Q: What does PBE+D3(BJ) give for SnPtS3Se (P3m1)?
A: The volume of the unit cell is 126.7 Å³ and the number of formula units Z is 1.

Q: What does HISS give for Fe8Co4SiGe3 (P-43m) (remark: doubtful: the cell isn't fully relaxed)?
A: The volume of the unit cell (16 atoms) is 196.3 Å³.

Q: What does HISS give for Na2MgGeTe4 (I-42m)?
A: The volume of the unit cell (Z = 2) is 478.2 Å³.

Task: estimate the r2SCAN result for GdBiSe3 (R3m).
Answer: volume of the unit cell (hexagonal axes, Z = 3) 450.8 Å³